| Compound | Symmetry | System | Theory | Remark | Result |
|---|---|---|---|---|---|
| Mn2FeWO6 | P1 | - | HSE06 | - | magnitude of the largest Mn magnetic moment within atomic spheres 4.18 μB; magnitude of the largest Fe magnetic moment within atomic spheres 3.39 μB |
| ZnPd$_2$Y$_3$ | P4/mmm | - | r²SCAN | - | 4d-projected local density of states at the Fermi level per eV per yttrium atom 0.73; 4d-projected local density of states at the Fermi level per eV per palladium atom 0.19; 3d-projected local density of states at the Fermi level per eV per zinc atom 0.014 |
| Tl$_3$In$_2$O$_{10}$H$_5$ | Pmn2$_1$ | - | r2SCAN+rVV10 | - | enthalpy of formation -1.21 eV atom⁻¹ |
| ZnCuNiSr | R3m | cobalt atom occupying a nickel lattice site (CoNi), 1 in 8 | WC | - | electronic density of states near the Fermi level (within about 0.4 eV) 0.562 states/eV per atom |
| YAl2ScO6 | P1 | - | optB88-vdW | doubtful: it includes the strain energy of another functional's geometry | enthalpy of formation -3.47 eV atom⁻¹ |
| ScI3 | R-3 | - | r2SCAN+rVV10 and r2SCAN | - | electron–LO-phonon coupling constant α$_e$ 2.93; electron polaron binding energy 82 meV; polaron-renormalized electron effective mass 5.4 m0; Frohlich coupling strength for holes 2.01; binding energy of the hole polaron 56 meV |
| PdBi$_2$O$_4$ | P4/ncc | at 600 K | r²SCAN | - | Λ$_{median}$ of heat-carrying phonons 26 nm; median speed of heat-carrying phonons 1.6 km s⁻¹; median relaxation time of heat-carrying phonons 13 ps |
| W$_2$ScCuO$_8$ | P-1 | - | r²SCAN | - | elastic constant C$_{24}$ 18.8 GPa; elastic constant C$_{25}$ -16.4 GPa; elastic constant C$_{26}$ -11.3 GPa; elastic constant C$_{34}$ 17.2 GPa; elastic constant C$_{35}$ -34.2 GPa; elastic constant C$_{36}$ -20.0 GPa |
| Nb3WS8 | Cm | - | LDA | - | electronic density of states near the Fermi level (within about 0.4 eV) 0.567 states/eV per atom |
| Am$_4$FeOS$_6$ | P6$_3$mc | - | r²SCAN | - | magnetic moment 1.67 μ_B/atom |
| W$_2$InAgO$_8$ | P2/c | magnesium atom occupying an indium lattice site (MgIn) | r2SCAN with HSE06 band edges | further charges may be stable | zero-phonon energy for electron capture at a centre of charge 0 2.85 eV; Franck–Condon shift for electron capture at charge 0 0.59 eV; average phonon energy for electron capture in charge state 0 64 meV; Huang–Rhys factor (lower bound) for electron capture in the 0 charge state 9.2; classical electron capture barrier for charge state 0 2.17 eV; luminescence band maximum for radiative capture of an electron by the defect with charge 0 2.26 eV |
| CrCu$_6$O$_8$ | Pm-3 | - | r2SCAN+U | - | enthalpy of formation -0.95 eV atom⁻¹ |
| Co$_3$Ta$_2$ | Fdd2 | - | r²SCAN | - | real permittivity ε′ at 633 nm -0.54; imaginary dielectric function ε$_2$(633 nm) 35 |
| TlPdNpTe3 | P21/m | - | r2SCAN+rVV10 | - | shortest Pd–Te bond length 2.65 Å; shortest Np–Te bond length 3.06 Å; shortest Tl–Te bond length 3.38 Å |
| ZrSc$_6$S$_8$ | Fm-3m | - | r²SCAN | - | unscreened free-carrier plasma energy ħω_p 4.50 eV; lowest plasmon excitation energy 2.40 eV; extent of the optically clear region above the plasmon energy 0.00 eV; plasmonic figure of merit −ε′/ε″ at 633 nm 1.4; solar absorptivity of the opaque material 41 %; luminous transmittance T$_{lum}$ for a 10 nm thin film 82 % |
| BaPdWO6 | P312 | (0001) surface, ending in half a plane of Ba over 3 O, from the bulk band edges | r²SCAN | - | E$_{vac}$ − E$_{CBM}$ 1.95 eV |
| Ti2RuNi2Si5 | I4mm | I4mm order with 56% unlike pairs | GGA-PBEsol | - | electronic density of states near the Fermi level (within about 0.4 eV) 0.491 states/eV per atom; total-energy difference E − E(ordered P4/mmm) 10.62 meV/atom |
| VMoWSe$_6$ | - | neutral molybdenum-on-selenium antisite defect (Mo$_\text{Se}$) (next to 2 Mo and 1 W) in a sheet, 27-atom cell | r2SCAN+rVV10 | doubtful | computed maximum gap around the Fermi energy 0.367 eV; computed energy gap between occupied and unoccupied states 0.367 eV |
| Fe$_5$WP$_6$O$_{24}$ | P1 | - | r2SCAN+U | - | electron occupation of the 3d subshell per iron atom 5.8; occupied Fe 3d band centre relative to the VBM -5.42 eV; electron occupation of the 5d subshell per tungsten atom 3.3; occupied W 5d band centre relative to the VBM -5.50 eV; electron occupation of the 3p subshell per phosphorus atom 1.0; occupied P 3p band centre relative to the VBM -6.45 eV |
| Sn$_3$SeS$_3$ | P2$_1$/m | - | HSE06 | - | computed energy band gap 0.18 eV |
| GaIrRhLa$_2$ | P4/nmm | - | r²SCAN | - | free-carrier plasma frequency 2.68 eV; RMS Fermi velocity 4.06 ×10⁵ m/s; ρλ 30.0 ×10⁻¹⁶ Ω m²; ω$_p$,min 1.77 eV; maximum plasma frequency 3.04 eV; ρλ along the most favorable axis 23.9 ×10⁻¹⁶ Ω m² |
| In$_3$Zr$_{12}$Hf | P4/mmm | - | r²SCAN | - | energy width ΔE of the hyperbolic window 0.00 eV; mean interband ε″ (800–2500 nm) 54 |
| ScSiSe$_3$ | R-3 | at 300 K | r2SCAN+rVV10 | - | phonon thermal conductivity along the a axis 11 W/mK; lattice thermal conductivity along [010] 11 W/mK; c-axis lattice thermal conductivity 1.7 W/mK |
| cubic CoSi (110)/chalcopyrite-type ZnSnSb$_2$ (110) Schottky contact | - | - | r2SCAN+rVV10 with HSE06 band edges | this method failed a lab check: a barrier's change between two metals on one substrate | electron barrier height 0.40 eV; hole barrier height -0.04 eV |
| In$_5$MgCa | P4/mmm | - | r²SCAN | - | electron occupation of the 5s subshell per indium atom 1.4; indium 5s band centre (filled states only, Fermi level at zero) -5.15 eV; electron occupation of the 5p subshell per indium atom 2.2; indium 5p band centre (filled states only, Fermi level at zero) -2.72 eV |
| ZnCrY$_2$As$_2$O$_2$ | P-4m2 | - | r²SCAN | - | 4d-projected local density of states at the Fermi level per eV per yttrium atom 0.038; 3d-projected local density of states at the Fermi level per eV per chromium atom 0.62; 3d-projected local density of states at the Fermi level per eV per zinc atom 0.008; 4s-projected local density of states at the Fermi level per eV per arsenic atom 0.010; 4p-projected local density of states at the Fermi level per eV per arsenic atom 0.27; 2p-projected local density of states at the Fermi level per eV per oxygen atom 0.014 |
| PbPd$_7$P$_2$ | I4/mmm | -1.2% biaxial strain in the (001) plane | r²SCAN | - | atomic volume 15.8 Å³ per atom |
| NiFe$_2$Mn | P4/mmm | - | r2SCAN+rVV10 | doubtful | orbital magnetic moment of the most magnetic element 0.045 μB |
| SnAgTeSe | R-3m | - | r2SCAN+rVV10 | - | tellurium 5s band centre (filled states only, Fermi level at zero) -11.06 eV; electron occupation of the 5p subshell per tellurium atom 4.2; tellurium 5p band centre (filled states only, Fermi level at zero) -2.52 eV; electron occupation of the 4p subshell per selenium atom 4.7; selenium 4p band centre (filled states only, Fermi level at zero) -3.31 eV |
| AgRhLa$_2$ | P2$_1$/m | - | r²SCAN | metallic, and in good metals electrons carry most of the heat | bulk modulus divided by modulus of rigidity 5.09; speed of sound (longitudinal) 2.93 km s⁻¹; sound velocity v$_T$ (shear mode) 1.15 km s⁻¹; mean acoustic wave velocity 1.31 km s⁻¹; Θ$_D$ 130 K; minimum lattice thermal conductivity 0.33 W/mK |
| Pd17Se15 | Pm-3m | - | r²SCAN | - | root-mean-square displacement of Pd along one axis at 298 K 0.098 Å; root-mean-square displacement of Se along one axis at 298 K 0.086 Å |
| MoSeS | P-3m1 | - | PBEsol, with HSE06's band energies | - | electron weighted mobility μ$_w$ (mobility × DOS mass^(3/2)) 480 cm2/V·s; electron mobility μ$_n$ parallel to c (tetragonal, trigonal or hexagonal symmetry) 24 cm2/V·s |